DFT results

| Formula | Symmetry | Theory | Remark | Intrinsic conductivity per unit relaxation time (σ/τ) at T = 300 K [×10¹⁸ per Ω m s] | Intrinsic conductivity per unit relaxation time (σ/τ) at T = 600 K [×10¹⁸ per Ω m s] | Intrinsic conductivity per unit relaxation time (σ/τ) at T = 900 K [×10¹⁸ per Ω m s] |
|---|---|---|---|---|---|---|
| calcium aluminum germanide (CaAl₂Ge₂) | P3̄m1, No. 164 | r2SCAN + spin-orbit coupling | The undoped crystal's own electrons and holes change the coefficient by 10 μV/K or more up to 10²⁰ per cm³ at 300 K, up to 10²⁰ at 600 K and up to 10²⁰ at 900 K, and the second set's often at heavier doping and lower temperature too. Those values, of which some even have their sign reversed, hang on the overlap, and on giving electrons and holes the same relaxation time. r2SCAN can close a real gap. HSE06 gives these bands no gap | 17 | 22 | 29 |